DFT results

r²SCAN+rVV10 gives rhombohedral Sn2(SO4)3 (R-3) a unit cell volume (hexagonal axes) of 1367 Å³ and a number of formula units Z of 6.
revPBE gives rock-salt calcium monotelluride a unit cell volume of 270.1 Å³ and a number of atoms in the cell of 8.